Calculated properties

[r2SCAN] Co3GaAl2 (space group P4/mmm, tetragonal), lead incorporated on the gallium sublattice (PbGa), substituted fraction x = 1/4: substitutional energy = 2.89 eV
[r2SCAN] Ho(SeO3)F (space group P21/c, monoclinic): bulk modulus K = 74 GPa
[r2SCAN] Ti4Cu8In3Al (space group Pm-3m, cubic): ρ_calc = 7.66 g/cm3, E_coh per atom = 4.00 eV atom⁻¹, DOS at E_F = 0.415 per eV per atom
[HSE06] Al2Si2O7 (space group C2/c, monoclinic), silicon interstitial (Si_i): double acceptor level (2-/-) above E_v = 5.76 eV, double acceptor level (2-/-) below E_c = 1.42 eV